Computed values

Formula	Space group	Case	Theory	Remark	Result
Sc2MgIr4In intermetallic	P4/mmm	-	r²SCAN	-	bulk modulus 181 GPa
RbMn2PuI8 (rubidium manganese plutonium iodide)	P-3	-	r²SCAN+U	-	energy above hull 60 meV/atom; density 4.51 g/cm³
ScU3O10 (scandium uranium oxide)	P-1	-	r²SCAN+U	-	elastic constant (C24) 19.0 GPa; elastic constant (C25) -6.7 GPa; elastic constant (C26) -39.5 GPa; elastic constant (C34) 25.2 GPa; elastic constant (C35) 40.4 GPa; elastic constant (C36) -30.0 GPa
Er3Al2 intermetallic	P4_2/mnm	-	r²SCAN	-	nearest neighbours (Al–Al) 2.73 Å; nearest neighbours (Er–Al) 3.03 Å
Au3Bi intermetallic	Pmmn	-	r²SCAN	-	colour CIELAB (L*) 82; colour CIELAB (a*) 1; colour CIELAB (b*) -1; colour CIELAB (C*) 1
LaYRhCu intermetallic	F-43m	(110)-oriented surface, 4.9 Å thick layer	HSE	doubtful	density of states within about 0.2 eV of the Fermi level 0.645 states/eV per atom
1T-Li2MnO2	-	-	r²SCAN+U	-	energy above hull 6 meV/atom; density 3.65 g/cm³
RhPdPt intermetallic	P3m1	-	r²SCAN	-	absorption of a small sphere in water (400 to 700 nm) 10 μm²/μm³; absorption of a small sphere in water (700 to 1350 nm) 1.9 μm²/μm³